DFT results

Formula; Space group; Method; Bulk modulus B0 [GPa]
Sc2NiAl4Si2; I4/mmm, No. 139; r2SCAN meta-GGA; 109
praseodymium aluminate; R-3c, No. 167; r2SCAN meta-GGA; 205
TiTaAl2; Pmmm, No. 47; PET-OMAD-S (machine-learned potential); 128
CaCd2Se2S; Cmc21, No. 36; r2SCAN+rVV10; 49